Computed values

| crystal | symmetry | system | method | remark | result |
|---|---|---|---|---|---|
| MAB phase manganese aluminum boride | - | double counting: fixed, kelvin: 600 | PBEsol+DMFT at 600 K with a fixed double counting | - | spectral weight on magnetic ions normalised to the total at the poorer edge of the DMFT energy gap, assigned 0 if there is no gap or a broad band sets it 0.00 % |
| HfTiSnO6 | P4_2nm | at 600 K | DFT-r2SCAN | - | 50% thermal conductivity accumulation frequency 71 1/cm; 90% thermal conductivity accumulation frequency 232 1/cm |
| B-tantalum pentoxide | - | platinum in an interstitial position | r²SCAN with HSE06 band edges | further charges may be stable | (+4/+5) charge transition level above the VBM 0.40 eV; (+4/+5) charge transition level below the CBM 4.29 eV; (+2/+4) charge transition level above the VBM 2.46 eV; (+2/+4) charge transition level below the CBM 2.24 eV; (0/+2) charge transition level above the VBM 2.76 eV; (0/+2) charge transition level below the CBM 1.94 eV |
| CaSc gate electrode on a-Al2O3 | - | - | r²SCAN with HSE06 band edges | a learned potential made the glass; doubtful | Schottky barrier to the valence band 5.13 eV |